Compound	Space group	System	Functional	Remark	Thermoelectric power at 600 K and a carrier density of 1e+18 cm⁻³ [μV K⁻¹]	Thermoelectric power at 600 K and a carrier density of 1e+19 cm⁻³ [μV K⁻¹]	Thermoelectric power at 600 K and a carrier density of 1e+20 cm⁻³ [μV K⁻¹]	Thermoelectric power at 600 K and a carrier density of 1e+21 cm⁻³ [μV K⁻¹]
AlEr<sub>3</sub>C	Pm-3m	holes	DFT-HSE06	-	-31	-29	-15	65
CaHPO<sub>4</sub>·2H<sub>2</sub>O	Cc	holes	HSE06+SOC	The holes are so heavy that they may hop rather than move in bands, which the calculation assumes	827	629	430	229
Ca<sub>2</sub>GeS<sub>3</sub>	Immm	electrons	r²SCAN+SOC	-	-600	-402	-209	-70
half-Heusler IrHfSb	-	electrons	HSE06+SOC	-	-439	-249	-113	-122